Calculated properties

We ran PET-OMAD-S (machine-learned potential) on Ba2CuInO3S in P4/nmm (+4.5% shear strain between [110] and [001]) and found that its shear stress τ is 1.945 GPa.